First-principles data

| crystal | space group | theory | result |
|---|---|---|---|
| CuPdO$_{3}$ | P$\bar{1}$, triclinic | r2SCAN+U | unit-cell volume (Z = 2) 105.4 Å³ |
| KUO3I | P21/m | r2SCAN | unit-cell volume (Z = 2) 275.3 Å³ |
| K(NH$_{3}$)$_{2}$S | C2/c, monoclinic | r2SCAN+rVV10 | unit-cell volume 452.4 Å³; number of formula units Z 4 |
| RaThSbS | P4/nmm | r2SCAN+rVV10 | unit-cell volume (8 atoms) 265.4 Å³ |